Computed values

Q: What does PET-OMat-S (machine-learned potential) give for ScZrIn [Cmcm]?
A: The unit cell volume is 272.2 Å³ and the number of atoms in the cell is 12.